Calculated properties

Crystal & Space group & System & Functional & Result \\
\hline
Bi₂CdSrRb₂ & Pmc2₁ & - & r2SCAN+rVV10 & 4p orbital population per Rb atom (occupied states) 6.0; band center ε_4p − E_VBM of occupied Rb states -12.62 eV; 4d orbital population per Cd atom (occupied states) 10; band center ε_4d − E_VBM of occupied Cd states -8.72 eV; 6s orbital population per Bi atom (occupied states) 1.8; band center ε_6s − E_VBM of occupied Bi states -10.12 eV \\
TiZr₃Ba₄O₁₂ & P4/mmm & - & HSE06 & calculated electronic band gap E_g with SOC included 3.32 eV \\
C₈H₁₀O₃ & P2₁ & - & r2SCAN with spin–orbit coupling & spin-splitting energy ΔE (VB) 0.00 meV; CB spin splitting 0.00 meV \\
CuIrF6 & R-3 & (01-12) surface & HSE06, as a correction to r2SCAN+rVV10 & surface IP (HSE06) 8.55 eV; E_vac − E_CBM (HSE06, most stable face) 6.54 eV \\